Mn2PN3 in Cmc21 was studied in r2SCAN, by a search for non-collinear orders, where its net magnetic moment (non-collinear calculation) equals 0.00 μB per formula unit. Mn2GaGe in I4mm was studied in r2SCAN, by a search for non-collinear orders, where its net magnetic moment (non-collinear calculation) equals 0.00 μB per formula unit.